Simulation summary

crystal, space group, method, stiffness coefficient c11 [GPa], stiffness coefficient c12 [GPa], stiffness coefficient c13 [GPa], stiffness coefficient c33 [GPa], stiffness coefficient c44 [GPa], stiffness coefficient c66 [GPa]
calcium nickel silicide (CaNi2Si2), "I4/mmm, no. 139", DFT (r2SCAN), 210, 50.4, 81.0, 180, 72.3, 47.3